compound	symmetry	case	functional	remark	result
monoclinic yttrium scandium nitride Y5ScN6	C2/m, No. 12	electron trapped by its own lattice distortion	r2SCAN meta-GGA	no self-trapped carrier was found	polaron binding energy 0.00 eV
KLiYF5	P21/c	self-trapped hole	r2SCAN meta-GGA	-	polaron binding energy 2.01 eV; trap level above the valence band edge 4.71 eV; energy cost of the lattice distortion 2.70 eV
elpasolite Cs2NaScF6	Fm-3m, No. 225	electron trapped by its own lattice distortion	r2SCAN meta-GGA	-	polaron binding energy 1.62 eV; energy level below the conduction band minimum 3.35 eV; energy cost of the lattice distortion 1.73 eV
trigonal silver zinc aluminum fluoride AgZnAlF6	P-31c, No. 163	hole trapped by its own lattice distortion	r2SCAN meta-GGA	-	polaron binding energy 1.38 eV; trap level above the valence band edge 3.05 eV; energy cost of the lattice distortion 1.67 eV; hopping barrier 0.53 eV
3R-tungsten diselenide	R3m, No. 160	hole trapped by its own lattice distortion	r²SCAN+rVV10	no self-trapped carrier was found	polaron binding energy 0.00 eV
tetragonal RbNbO3 (rubidium niobate)	P4mm, No. 99	electron trapped by its own lattice distortion	r2SCAN meta-GGA	no self-trapped carrier was found	polaron binding energy 0.00 eV
tetragonal ordered Sn0.5Ge0.5O2	I41md, No. 109	electron trapped by its own lattice distortion	r2SCAN meta-GGA	no self-trapped carrier was found	polaron binding energy 0.00 eV
tetragonal cadmium beryllium sulfide Cd4BeS5	I-4, No. 82	hole trapped by its own lattice distortion	r2SCAN meta-GGA	no self-trapped carrier was found	polaron binding energy 0.00 eV